First-principles data

r2SCAN gives Au2AgLa2 [P4/mbm, no. 127] a shear modulus of 17.7 GPa, a Young's modulus of 49.0 GPa, a Poisson ratio of 0.38, a density of 9.92 g/cm³, a hydrostatic bulk modulus of 70.1 GPa and a universal anisotropy index of 0.85.
r2SCAN predicts that GaMoRh2 [P4/mmm, no. 123] has a shear modulus of 126 GPa, a Young's modulus of 323 GPa, a Poisson ratio of 0.29, a density of 11 g/cm³, a hydrostatic bulk modulus of 252 GPa and a universal anisotropy index of 0.45.
r2SCAN gives GaCd2CuS4 [Pmn21, no. 31] a shear modulus of 24 GPa and a Young's modulus of 65 GPa.
r2SCAN predicts that PdNbZr2 [P4/mmm, no. 123] has a shear modulus of 42.4 GPa, a Young's modulus of 115 GPa, a Poisson ratio of 0.36, a density of 8.20 g/cm³, a hydrostatic bulk modulus of 136 GPa and a universal anisotropy index of 0.82.
r2SCAN gives Re4TcC3 [P63/mmc] a shear modulus of 275 GPa and a Young's modulus of 674 GPa.
r2SCAN predicts that Ba4GaSn3 [Pmm2] has a shear modulus of 18.1 GPa, a Young's modulus of 44.9 GPa, a Poisson ratio of 0.24, a density of 5.18 g/cm³, a hydrostatic bulk modulus of 29.2 GPa and a universal anisotropy index of 0.50.
r2SCAN gives TbCuAl [P-62m] a shear modulus of 42.9 GPa, a Young's modulus of 111 GPa, a Poisson ratio of 0.29, a density of 7.26 g/cm³, a hydrostatic bulk modulus of 88.1 GPa and a universal anisotropy index of 0.82.
r²SCAN+rVV10 predicts that C12H10F3N3O [P-1, no. 2] has a shear modulus of 5.2 GPa, a Young's modulus of 13.6 GPa, a Poisson ratio of 0.31, a density of 1.58 g/cm³, a hydrostatic bulk modulus of 11.8 GPa and a universal anisotropy index of 1.1.
r2SCAN gives Ba2CuO2F2 [I4/mmm] a shear modulus of 39.8 GPa, a Young's modulus of 104 GPa, a Poisson ratio of 0.30, a density of 6.06 g/cm³, a hydrostatic bulk modulus of 87.4 GPa and a universal anisotropy index of 0.69.
r²SCAN+rVV10 gives SnBa2Te2S2 [P21/m, no. 11] a shear modulus of 16.0 GPa, a Young's modulus of 40.9 GPa, a Poisson ratio of 0.28, a density of 5.09 g/cm³, a hydrostatic bulk modulus of 30.5 GPa and a universal anisotropy index of 0.83.
r2SCAN gives In2ZnPd3 [P4/mmm, no. 123] a shear modulus of 36.0 GPa, a Young's modulus of 99.6 GPa, a Poisson ratio of 0.38, a density of 10.5 g/cm³, a hydrostatic bulk modulus of 142 GPa and a universal anisotropy index of 3.1.
r²SCAN+U gives Mn6O5F7 [C2, no. 5] a shear modulus of 39.9 GPa, a Young's modulus of 108 GPa, a Poisson ratio of 0.35, a density of 4.39 g/cm³, a hydrostatic bulk modulus of 114 GPa and a universal anisotropy index of 6.4.
r2SCAN gives half-Heusler RuHfSb a shear modulus of 51.4 GPa, a Young's modulus of 139 GPa, a Poisson ratio of 0.35, a density of 10.7 g/cm³, a hydrostatic bulk modulus of 154 GPa and a universal anisotropy index of 0.14.
r²SCAN+rVV10 gives Y3La5Sb8 [R-3m, no. 166] a shear modulus of 35.3 GPa, a Young's modulus of 88.5 GPa, a Poisson ratio of 0.25, a density of 6.12 g/cm³, a hydrostatic bulk modulus of 59.8 GPa and a universal anisotropy index of 1.4.
r²SCAN+U gives YScCr2O6 [R3] a shear modulus of 89.5 GPa, a Young's modulus of 231 GPa, a Poisson ratio of 0.29, a density of 5.07 g/cm³, a hydrostatic bulk modulus of 173 GPa and a universal anisotropy index of 0.37.
r²SCAN+rVV10 predicts that BiAg2BaSb [P4/nmm, no. 129] has a shear modulus of 22 GPa and a Young's modulus of 58 GPa.
r2SCAN predicts that Al5Rh4Fe [P4/mmm, no. 123] has a shear modulus of 124 GPa and a Young's modulus of 305 GPa.
r2SCAN predicts that NiLaBN [P4/nmm, no. 129] has a shear modulus of 61.1 GPa, a Young's modulus of 162 GPa, a Poisson ratio of 0.33, a density of 7.12 g/cm³, a hydrostatic bulk modulus of 158 GPa and a universal anisotropy index of 0.93.
r2SCAN gives Ga2AuSr2 [C2/m, no. 12] a shear modulus of 17.2 GPa, a Young's modulus of 45.1 GPa, a Poisson ratio of 0.31, a density of 6.15 g/cm³, a hydrostatic bulk modulus of 36.8 GPa and a universal anisotropy index of 1.4.
r²SCAN+rVV10 gives Bi2ZnBa2 [Ibam, no. 72] a shear modulus of 17.8 GPa, a Young's modulus of 45.2 GPa, a Poisson ratio of 0.27, a density of 6.76 g/cm³, a hydrostatic bulk modulus of 33.0 GPa and a universal anisotropy index of 0.75.
r2SCAN predicts that Sc2AsS [I41/amd] has a shear modulus of 66 GPa and a Young's modulus of 161 GPa.
r2SCAN predicts that Zn2AgCa [Cmcm, no. 63] has a shear modulus of 20.8 GPa, a Young's modulus of 55.9 GPa, a Poisson ratio of 0.35, a density of 5.87 g/cm³, a hydrostatic bulk modulus of 60.4 GPa and a universal anisotropy index of 0.43.
r²SCAN+rVV10 predicts that Ti2PTe2 [R-3m, no. 166] has a shear modulus of 28.1 GPa, a Young's modulus of 69.9 GPa, a Poisson ratio of 0.24, a density of 5.73 g/cm³, a hydrostatic bulk modulus of 37.3 GPa and a universal anisotropy index of 3.0.
r2SCAN gives hollandite-type Ru6BaO12 a shear modulus of 51.7 GPa, a Young's modulus of 139 GPa, a Poisson ratio of 0.35, a density of 6.73 g/cm³, a hydrostatic bulk modulus of 147 GPa and a universal anisotropy index of 2.1.